First-principles data

We ran DFT-r2SCAN on Sc2CoRu3 in R-3m and found that its convex hull distance ΔE_hull is 31 meV per atom, its E_coh is 5.64 eV per atom, its D(EF) is 0.63 per eV per atom, its Sommerfeld parameter γ from the bare DOS at EF is 8.88 mJ/(mol K²) and its mass per unit volume is 8.05 g/cc.
We ran DFT-r2SCAN on SrPtN in P42/mmc and found that its convex hull distance ΔE_hull is 0.0 meV per atom, its E_coh is 4.91 eV per atom, its D(EF) is 0.29 per eV per atom, its Sommerfeld parameter γ from the bare DOS at EF is 2.04 mJ/(mol K²), its mass per unit volume is 8.74 g/cc and its heat of formation with spin-orbit effects included is -0.808 eV per atom.
We ran DFT-r2SCAN on TaMnPt6 in P4/mmm, #123 and found that its convex hull distance ΔE_hull is 0.0 meV per atom, its E_coh is 6.35 eV per atom, its D(EF) is 0.46 per eV per atom, its Sommerfeld parameter γ from the bare DOS at EF is 8.72 mJ/(mol K²), its mass per unit volume is 19.06 g/cc and its heat of formation with spin-orbit effects included is -0.672 eV per atom.
We ran DFT-r2SCAN on Sr3Ca2Rh2 in C2/m, #12 and found that its convex hull distance ΔE_hull is 52 meV per atom, its E_coh is 3.13 eV per atom, its D(EF) is 0.50 per eV per atom, its Sommerfeld parameter γ from the bare DOS at EF is 8.26 mJ/(mol K²) and its mass per unit volume is 4.03 g/cc.
When ordered Sr0.5Ca0.5NiIn2 in Amm2, #38 is calculated with DFT-r2SCAN, the convex hull distance ΔE_hull is 35 meV per atom, the E_coh is 3.27 eV per atom, the D(EF) is 0.44 per eV per atom, the Sommerfeld parameter γ from the bare DOS at EF is 4.16 mJ/(mol K²) and the mass per unit volume is 6.55 g/cc.
When BaIr4Bi12 in Im-3, #204 is calculated with r2SCAN+rVV10, the convex hull distance ΔE_hull is 0.0 meV per atom, the E_coh is 3.91 eV per atom, the D(EF) is 0.41 per eV per atom, the Sommerfeld parameter γ from the bare DOS at EF is 16.5 mJ/(mol K²), the mass per unit volume is 12.09 g/cc and the heat of formation with spin-orbit effects included is -0.130 eV per atom.
When Pt2Ga in Pnma, #62 is calculated with DFT-r2SCAN, the convex hull distance ΔE_hull is 0.0 meV per atom, the E_coh is 5.31 eV per atom, the D(EF) is 0.37 per eV per atom, the Sommerfeld parameter γ from the bare DOS at EF is 2.58 mJ/(mol K²), the mass per unit volume is 17.09 g/cc and the heat of formation with spin-orbit effects included is -0.535 eV per atom.
We ran r2SCAN+rVV10 on CsAg3Br6 in P1 and found that its convex hull distance ΔE_hull is 57 meV per atom, its E_coh is 2.60 eV per atom, its D(EF) is 0.11 per eV per atom, its Sommerfeld parameter γ from the bare DOS at EF is 2.5 mJ/(mol K²) and its mass per unit volume is 5.27 g/cc.
When Hf4PdGa in P4/mcc, #124 is calculated with DFT-r2SCAN, the convex hull distance ΔE_hull is 37 meV per atom, the E_coh is 5.85 eV per atom, the D(EF) is 0.65 per eV per atom, the Sommerfeld parameter γ from the bare DOS at EF is 9.24 mJ/(mol K²), the mass per unit volume is 12.58 g/cc and the heat of formation with spin-orbit effects included is -0.454 eV per atom.
We ran DFT-r2SCAN on CaNiAu in Imma, #74 and found that its convex hull distance ΔE_hull is 132 meV per atom, its E_coh is 3.82 eV per atom, its D(EF) is 0.39 per eV per atom, its Sommerfeld parameter γ from the bare DOS at EF is 2.76 mJ/(mol K²), its mass per unit volume is 9.13 g/cc and its heat of formation with spin-orbit effects included is -0.458 eV per atom.
We ran DFT-r2SCAN on ScZrVNi3 in R3m, #160 and found that its convex hull distance ΔE_hull is 80 meV per atom, its E_coh is 5.05 eV per atom, its D(EF) is 0.81 per eV per atom, its Sommerfeld parameter γ from the bare DOS at EF is 11.46 mJ/(mol K²) and its mass per unit volume is 7.00 g/cc.
When Ca2La3Ni2 in C2/m, #12 is calculated with DFT-r2SCAN, the convex hull distance ΔE_hull is 42 meV per atom, the E_coh is 3.73 eV per atom, the D(EF) is 0.57 per eV per atom, the Sommerfeld parameter γ from the bare DOS at EF is 9.38 mJ/(mol K²) and the mass per unit volume is 4.87 g/cc.
We ran DFT-r2SCAN on Co6Sn4B in P63/mmc and found that its convex hull distance ΔE_hull is 71 meV per atom, its E_coh is 4.31 eV per atom, its D(EF) is 0.37 per eV per atom, its Sommerfeld parameter γ from the bare DOS at EF is 9.5 mJ/(mol K²), its mass per unit volume is 8.82 g/cc and its heat of formation with spin-orbit effects included is 0.020 eV per atom.
We ran r2SCAN+rVV10 on Y3Sb2As in P-3m1, #164 and found that its convex hull distance ΔE_hull is 19 meV per atom, its E_coh is 5.14 eV per atom, its D(EF) is 0.11 per eV per atom, its Sommerfeld parameter γ from the bare DOS at EF is 1.62 mJ/(mol K²), its mass per unit volume is 5.84 g/cc and its heat of formation with spin-orbit effects included is -1.530 eV per atom.
When Hf4Rh7Ge6 in Im-3m is calculated with DFT-r2SCAN, the convex hull distance ΔE_hull is 0.0 meV per atom, the E_coh is 5.97 eV per atom, the D(EF) is 0.30 per eV per atom, the Sommerfeld parameter γ from the bare DOS at EF is 11.9 mJ/(mol K²), the mass per unit volume is 11.61 g/cc and the heat of formation with spin-orbit effects included is -0.865 eV per atom.
When Sc2SbSe in P4/mmm, #123 is calculated with DFT-r2SCAN, the convex hull distance ΔE_hull is 51 meV per atom, the E_coh is 4.72 eV per atom, the D(EF) is 0.45 per eV per atom, the Sommerfeld parameter γ from the bare DOS at EF is 4.24 mJ/(mol K²), the mass per unit volume is 5.23 g/cc and the heat of formation with spin-orbit effects included is -1.442 eV per atom.
When La2RuZn in P21/m is calculated with DFT-r2SCAN, the convex hull distance ΔE_hull is 68 meV per atom, the E_coh is 4.22 eV per atom, the D(EF) is 0.76 per eV per atom, the Sommerfeld parameter γ from the bare DOS at EF is 7.16 mJ/(mol K²) and the mass per unit volume is 7.26 g/cc.
When MAB phase Mo2AlB2 is calculated with DFT-r2SCAN, the convex hull distance ΔE_hull is 21 meV per atom, the E_coh is 5.93 eV per atom, the D(EF) is 0.37 per eV per atom, the Sommerfeld parameter γ from the bare DOS at EF is 4.40 mJ/(mol K²) and the mass per unit volume is 7.23 g/cc.
We ran DFT-r2SCAN on ScPdAu4 in C2/m and found that its convex hull distance ΔE_hull is 44 meV per atom, its E_coh is 4.13 eV per atom, its D(EF) is 0.42 per eV per atom, its Sommerfeld parameter γ from the bare DOS at EF is 5.94 mJ/(mol K²), its mass per unit volume is 15.07 g/cc and its heat of formation with spin-orbit effects included is -0.513 eV per atom.
When Sr2NiPt2 in Immm is calculated with DFT-r2SCAN, the convex hull distance ΔE_hull is 59 meV per atom, the E_coh is 4.58 eV per atom, the D(EF) is 0.45 per eV per atom, the Sommerfeld parameter γ from the bare DOS at EF is 5.30 mJ/(mol K²), the mass per unit volume is 9.34 g/cc and the heat of formation with spin-orbit effects included is -0.637 eV per atom.
When LaNi2PN in Cmcm, #63 is calculated with DFT-r2SCAN, the convex hull distance ΔE_hull is 101 meV per atom, the E_coh is 5.22 eV per atom, the D(EF) is 0.62 per eV per atom, the Sommerfeld parameter γ from the bare DOS at EF is 7.35 mJ/(mol K²) and the mass per unit volume is 7.29 g/cc.
We ran r2SCAN+rVV10 on K2CrNpSe4 in P2/m, #10 and found that its convex hull distance ΔE_hull is 72 meV per atom, its E_coh is 4.06 eV per atom, its D(EF) is 0.24 per eV per atom, its Sommerfeld parameter γ from the bare DOS at EF is 4.48 mJ/(mol K²), its mass per unit volume is 5.28 g/cc and its heat of formation with spin-orbit effects included is -1.379 eV per atom.
When Li2CaLuF8 in I-4 is calculated with DFT-r2SCAN, the convex hull distance ΔE_hull is 67 meV per atom, the E_coh is 4.91 eV per atom, the D(EF) is 0.78 per eV per atom, the Sommerfeld parameter γ from the bare DOS at EF is 22.0 mJ/(mol K²) and the mass per unit volume is 4.48 g/cc.
We ran DFT-r2SCAN on Mg3In4Ga in I4/mmm and found that its convex hull distance ΔE_hull is 51 meV per atom, its E_coh is 2.27 eV per atom, its D(EF) is 0.40 per eV per atom, its Sommerfeld parameter γ from the bare DOS at EF is 7.52 mJ/(mol K²) and its mass per unit volume is 5.54 g/cc.